First-principles data

At the r2SCAN level, Ni<sub>2</sub>MgY<sub>2</sub> (Cmmm) shows a wavelength of the reflectance dip of 420 nm and a reflectance at the dip of 51 %.
At the r2SCAN level, SnAlTi<sub>6</sub> (P-6m2) shows a wavelength of the reflectance dip of 410 nm and a reflectance at the dip of 48 %.